First-principles data

- NiNbSi (space group Pnma): DFT (PBE) magnetic moment 0.00 μB/formula unit
- Ga5Ni2Y (space group Immm): r2SCAN meta-GGA magnetic moment 0.00 μB/formula unit
- GaRuCrV (space group F-43m): WC (remark: doubtful) magnetic moment 1.92 μB/formula unit
- ε-gallium selenide: vdW-DF-cx magnetic moment 0.00 μB/formula unit
- CoIr (space group R-3m): LAK magnetic moment 0.00 μB/formula unit
- ZrCo3Rh4 (space group P4/mmm): r2SCAN meta-GGA magnetic moment 8.36 μB/formula unit
- USiS (space group P4/nmm): LDA (VWN) (remark: other calculations of this phase find no net moment) magnetic moment 1.49 μB/formula unit
- rock-salt cerium nitride: vdW-DF3-opt2 magnetic moment 0.3 μB/formula unit
- MnNiCl2Br2 (space group C2/m): DFT-LDA (remark: another spin order may be lower) magnetic moment 6.99 μB/formula unit
- ZnIn2SnO6 (space group P-3m1): r²SCAN+rVV10 magnetic moment 0.00 μB/formula unit
- In12Cd12Na5 (space group P-6m2): r2SCAN meta-GGA magnetic moment 0.00 μB/formula unit
- HgBa2P2 (space group P4/mbm): r2SCAN meta-GGA magnetic moment 0.00 μB/formula unit
- CsAg(NO3)2 (space group C2/m): r²SCAN+rVV10 magnetic moment 0.00 μB/formula unit
- Nb2SeS2 (space group P-1): r²SCAN+rVV10 magnetic moment 0.00 μB/formula unit
- MnCdSeTe (space group I-4m2): DFT (PBE) (remark: not the ground state) magnetic moment 5.0 μB/formula unit
- Cd2PbSe4 (space group P-3m1): r2SCAN meta-GGA magnetic moment 0.00 μB/formula unit
- SnMn3 (space group Cmcm): r2SCAN meta-GGA (remark: the magnetic order is undecided) magnetic moment 0.00 μB/formula unit
- Ti2VHfS8 (space group P3m1): PBEsol+SOC (remark: another spin order may be lower) magnetic moment 1.00 μB/formula unit
- AuSbSe (space group Pca21): r²SCAN+D4 magnetic moment 0.00 μB/formula unit
- cubic Laves phase Al2Lu (space group Fd-3m): r2SCAN meta-GGA magnetic moment 0.00 μB/formula unit
- B1 neodymium monotelluride: LDA (VWN) (remark: other calculations of this phase find no net moment) magnetic moment 3.79 μB/formula unit
- Sn2Sb2Te4S (space group P-3m1): r²SCAN+rVV10 magnetic moment 0.00 μB/formula unit
- MgLu2S4 thiospinel: DFT (PBE) magnetic moment 0.00 μB/formula unit
- BiNi2F9 (space group P321): rSCAN (remark: another spin order may be lower) magnetic moment 2.01 μB/formula unit